hexagonal C3 Mo2 Nb1 [No. 190] | SevenNet-l3i5 (machine-learned potential) | transverse acoustic velocity vT in polycrystalline form 4.324 km/s | elastic Debye temperature θD 648.2 K
triclinic C₂₆H₂₈CoF₂N₄O₁₀ [No. 2] | r2SCAN+rVV10 | valence-band separation Ev1 − Ev2 within the VBM spin channel 0.02 eV | depth of the opposite-spin valence-band top below the VBM 0.31 eV
monoclinic As1 Ba3 Pt1 [No. 14] | r2SCAN+rVV10 | atomic volume 35 Å3/atom
Pr3Ni4Ge4 [Immm] | r2SCAN | free-carrier plasma energy without interband screening 3.70 eV | minimum unscreened plasma energy over polarizations 2.80 eV | ħω of the lowest plasmon 14.78 eV | −ε1/ε2 at 633 nm 0.26 | solar absorptivity of the opaque material 41 % | T_lum (film thickness 10 nm) 36 %
trigonal In1 Na1 Se2 [No. 164], -1% (0001) biaxial strain | r2SCAN | lowest optical phonon frequency at Γ (imaginary shown as negative) 103.4 1/cm | mean electronic dielectric constant ε∞ 6.509 | isotropically averaged refractive index n(λ → ∞) 2.551
tetragonal Cl4 I2 Pt1 Rb2 [No. 139] | r2SCAN+rVV10 shifted to the HSE06 gap | refractive index in the long-wavelength limit 2.21 | high-frequency relative permittivity 4.90 | refractive index at 589 nm 2.62 | double refraction at long wavelengths 0.422 | birefringence at 589 nm 0.977 | absorption threshold for vertical transitions at α = 1 μm⁻¹ 2.02 eV
pseudowollastonite-type SrSiO₃ | HSE06 | formation energy -3.1 eV atom⁻¹ [experimental value: formation enthalpy -1601 kJ/mol (298 K)]
tetragonal ordered Zr₀.₇₅Ti₀.₂₅O₂ [No. 121], Tiᵢ center | HSE06 (remark: further charges may be stable) | (2+/+) level relative to the valence band maximum 3.93 eV | (2+/+) level's depth below the conduction band minimum 1.20 eV | (+/0) level relative to the valence band maximum 4.18 eV | (+/0) level's depth below the conduction band minimum 0.95 eV
triclinic C₄H₁₆B₂N₂ [No. 2] | r2SCAN+rVV10 | E above hull 228 meV atom⁻¹ | energy of cohesion 3.99 eV atom⁻¹ | ρ 1.04 g/cm³
orthorhombic Ga1 S6 Y3 [No. 36], Zr_Y center, Wyckoff position 4a (0, 0.1, 0) | r2SCAN with HSE06 band edges | zero-phonon line for hole capture in charge state 0 2.44 eV | Franck-Condon shift dFC for capture of a hole by a center of charge 0 0.29 eV | average phonon energy for hole capture in charge state 0 35 meV | Huang–Rhys factor (lower bound) for hole capture in the 0 charge state 8.3 | classical energy barrier for hole capture by multiphonon emission at charge 0 3.99 eV | emission peak energy for radiative hole capture in charge state 0 2.15 eV
LaYTe3 [Cmcm], Pr on La's site, in the growth that favours it most | r2SCAN+rVV10 with HSE06 band edges | energy of defect formation with the Fermi level at the gap centre 0.06 eV
cubic ordered Ta₀.₇₅Nb₀.₂₅CoGe [No. 215], [110] axis strained uniaxially by +1% | HSE12 | lowest optical phonon frequency at Γ (imaginary shown as negative) 119.4 1/cm
cubic Bi1 Mg3 N1 [No. 221], Biᵢ center, in the growth limit that most favours this defect | r2SCAN with HSE06 band edges (remark: further charges may be stable) | energy of defect formation with the Fermi level at the gap centre 7.20 eV
rhombohedral Ba7 O17 V4 [No. 166] | HSE06 | formation energy -2.9 eV atom⁻¹
rhombohedral In6 O12 W1 [No. 148], V_O center, 18f site, fractional coordinates 0.02, 0.18, 0.88 | r2SCAN with HSE06 band edges (remark: further charges may be stable) | spectral width of the emission at room temperature (h⁺ capture, initial q = +1) 0.67 eV
Zr/amorphous HfSiO₄ interface | r2SCAN with HSE06 band edges (remark: a learned potential made the glass; doubtful) | Schottky barrier height for holes 4.78 eV
hexagonal As2 In2 Sr1 [No. 194], T/K = 600 | r2SCAN+rVV10 | median free path ℓ of the phonons that carry heat 18 nm | v_median of heat-carrying phonons 2.0 km/s | median τph (heat carriers) 10 ps
KNi(SeO4)2 [P-1] | r2SCAN+U | shear modulus μ 23.0 GPa | tensile modulus 56.3 GPa | Poisson's ratio σ 0.22 | ρ 3.73 g/cm³ | bulk modulus −V(∂P/∂V) 26.6 GPa | AU 1.6
Nb3Al3N [Fd-3m] | r2SCAN | elastic stiffness constant C11 390 GPa | elastic stiffness constant C12 99.0 GPa | elastic stiffness constant C44 121 GPa
tetragonal Au4 Bi1 Ga3 La2 [No. 115] | r2SCAN | hyperbolic window width 0.00 eV | interband ε2 averaged over 800–2500 nm 34
BePbCd2S4 [I-42m] | r2SCAN | electron effective mass 0.51 mₑ
trigonal Ga2 Mg2 S5 [No. 164], T/K = 600 | r2SCAN+rVV10 | cubic-to-harmonic force ratio in percent at classical thermal displacements 26 | four-phonon scattering as a percentage of all scattering of heat-carrying phonons 14 | percentage contribution of tunneling to thermal conductivity 6
tetragonal Al5 Co1 Nb1 Ru5 [No. 119] | rSCAN | density of states within about 0.4 eV of the Fermi energy 0.533 states/eV per atom
orthorhombic Al1 B14 Li1 [No. 74] | r2SCAN | magnitude of the Al quadrupole coupling constant 17.1 MHz | highest Al NQR frequency 4.62 MHz
In4B2N4AsP [Cm] | vdW-DF-cx | computed band-gap energy 0.0 eV
BaSi2-type BaGe₂, T/K = 300 | r2SCAN | a-axis κph within one 100 nm crystallite 0.73 W/m-K | intragrain lattice thermal conductivity along b for a grain size of 100 nm 0.92 W/m-K | intragranular κ_lat along the c axis (grain size 100 nm) 0.82 W/m-K
orthorhombic Cr2 O3 [No. 71], 120° magnetic spiral | HSE06 | maximum local spin moment 2.418 Bohr magnetons | ΔE relative to the FM-initialised state -26.37 meV per Cr atom [experimental value: Cr2 O3 (corundum, R-3c): ordered moment 2.76 μB (for Cr)]
triclinic C₁₂H₁₂F₁₂ [No. 2] | r2SCAN+rVV10 | electron occupation of the 2p subshell per carbon atom 2.5 | occupied C 2p band center relative to the valence band maximum -4.11 eV | electron occupation of the 1s subshell per hydrogen atom 0.7 | occupied H 1s band center relative to the valence band maximum -3.40 eV | electron occupation of the 2p subshell per fluorine atom 5.3 | occupied F 2p band center relative to the valence band maximum -4.53 eV
monoclinic F6 Fe3 O8 P3 Rb1 [No. 15] | r2SCAN+U | atomic volume 14 Å3/atom
LaSbO4 [P21/c], Zr on La's site, in the growth that favours it most | r2SCAN with HSE06 band edges (remark: further charges may be stable) | energy of defect formation with the Fermi level at the gap centre 0.76 eV
monoclinic Au1 Cu2 Pd1 Pt1 [No. 8], 5 GPa | r2SCAN | atomic volume 14 Å3/atom
rhombohedral Al3 As1 In1 N3 [No. 160], biaxially strained by +1.5% in the (0001) plane, cell otherwise fixed | PBEsol | lowest optical phonon frequency at Γ (imaginary shown as negative) 73.21 1/cm